Calculated properties

Nb₃₁YN₃₂ in Pm3̄m
functional: r²SCAN
net magnetic moment: 0.00 μB per formula unit

Co₃Ca₄O₉ in P1
functional: r²SCAN+U
remark: the magnetic order is undecided
net magnetic moment: 0.00 μB per formula unit